formula & space group & measured & theory & remark & result \\
\hline
Cu6MnTaS8 & P-4m2 & - & Boltzmann equation in r2SCAN & without scattering by spins & κ_L,max/κ_L,min at 300 K (r2SCAN, BTE) 1.05; smallest principal value of the lattice thermal conductivity tensor at 300 K from the Boltzmann transport equation with r²SCAN 5.21 W m⁻¹ K⁻¹; κ_l,avg (300 K, phonon BTE, r2SCAN) 5.30 W m⁻¹ K⁻¹ \\
chalcopyrite silver gallium telluride & - & thermal conductivity 1 W/(m K) (chalcopyrite, 300 K) & Boltzmann equation in r2SCAN+rVV10 & - & κ_L,max/κ_L,min at 300 K (r2SCAN, BTE) 1.02; smallest principal value of the lattice thermal conductivity tensor at 300 K from the Boltzmann transport equation with r²SCAN 1.50 W m⁻¹ K⁻¹; r2SCAN+vdW average phonon linewidth-to-frequency ratio at 300 K 3.3 %; κ_l,avg (300 K, phonon BTE, r2SCAN) 1.53 W m⁻¹ K⁻¹ \\
NdScTe3 & Cmcm & - & Boltzmann equation in r2SCAN+rVV10 & without scattering by electrons & κ_L,max/κ_L,min at 300 K (r2SCAN, BTE) 2.15; smallest principal value of the lattice thermal conductivity tensor at 300 K from the Boltzmann transport equation with r²SCAN 1.41 W m⁻¹ K⁻¹; direction-averaged lattice thermal conductivity κ_L at 300 K from dispersion-corrected r2SCAN 2.07 W m⁻¹ K⁻¹ \\